Simulation summary

PBEsol predicts that YCa₂SrTe₄ [P2/m, monoclinic] has a volume of the conventional unit cell of 249.0 Å³, a number of atoms in the cell of 8 and a volume per atom of 31.13 Å³.